Calculated properties

At the BEEF-vdW level, tetragonal Ca4GeAs in P4/mmm shows a volume per atom of 30.2 Å3/atom.
According to r²SCAN, monoclinic Ba3Er2Cu2PtO10 in C2/m (temp. 300 K) has a lattice contribution to the thermal conductivity of 3.9 W/mK, a κ_L (isotopically pure) of 3.9 W/mK, a lattice thermal conductivity of a polycrystal with 100 nm grains of 2.7 W/mK, a thermal diffusivity α (lattice only) of 1.6 mm²/s, an isochoric volumetric heat capacity of 2.43 MJ/(m³ K) and a heat-capacity-weighted anharmonic linewidth (% of frequency) of 2.2.
According to vdW-DF2, Li(H2SeO3)(HSeO3) in Pc has a ΔH_f of -1.09 eV atom⁻¹. When Li(H2SeO3)(HSeO3) (Pc) is measured, the formation enthalpy is -1371.7 kJ/mol (single crystal, 298.15 K, solution calorimetry).
According to r2SCAN+U, orthorhombic NiIrO4 in Cmmm has a magnitude of the spin contribution to the nickel magnetic moment in the presence of SOC of 1.59 μ_B and a magnitude of the spin contribution to the iridium magnetic moment in the presence of SOC of 0.21 μ_B.
At the HSE06 level, corundum-type Co2O3 shows a theoretical band gap E_g of 3.64 eV. Experimentally, Co2O3 (phase not stated) has a band gap of 1.8 eV (approximate value).
At the r²SCAN level, beta-UCdO4 (under uniaxial strain of +2.4% in the [001] direction, other dimensions fixed) shows a strain energy of 8.528 meV/atom and a stress along the uniaxial loading direction (positive for tension) of 7.720 GPa.
At the LDA level, tetragonal ErAu2 in I4/mmm shows a ΔH_f of -0.94 eV atom⁻¹.
According to r²SCAN, cubic UNi4Zn in F-43m has a V_zz(Ni) of -6.11 ×10²¹ V/m², an asymmetry parameter of the electric field gradient at Ni of 0.00, a magnitude of C_Q(Ni) of 23.9 MHz, a highest NQR transition frequency for Ni of 12.0 MHz, a V_zz(Zn) of 0.32 ×10²¹ V/m² and an asymmetry parameter of the electric field gradient at Zn of 0.00.
At the SevenNet-0+D3(BJ) (machine-learned potential) level, orthorhombic ordered GaP0.25As0.25Sb0.5 in Pmm2 (-1.5% uniaxial deformation along [010]) shows a lowest optical-branch frequency at the BZ center (negative for an imaginary mode) of 49.99 1/cm.
At the r²SCAN level, monoclinic Ga3AlSbN3 in Pm shows a lowest optical-branch frequency at the BZ center (negative for an imaginary mode) of 86.70 1/cm.
According to r²SCAN, a (1 0 5) slab of tetragonal LiMg2Ga4 in I4/mmm has a WF of 3.99 eV.
According to HSE06, the V(S) defect in orthorhombic Cu2ZnSiS4 in Pmn21 (at (0.24, 0.83, 0.87) on the 4b Wyckoff position) (remark: further charges may be stable) has a trap level E_t − E_v (0/2+) of 0.30 eV, a trap depth E_c − E_t (0/2+) of 2.36 eV, a trap level E_t − E_v (−/0) of 1.66 eV, a trap depth E_c − E_t (−/0) of 1.01 eV, a trap level E_t − E_v (2−/−) of 2.03 eV and a trap depth E_c − E_t (2−/−) of 0.64 eV.